DFT results

[HSE06] Ag1 Li1 Sc2 Se3 Te1 in P1: theoretical smallest direct gap = 2.893 eV
[GW (G₀W₀@r2SCAN)] Ga4TaNb3O16 in C2, -3.6% uniaxial strain along [001]: theoretical smallest direct gap = 4.970 eV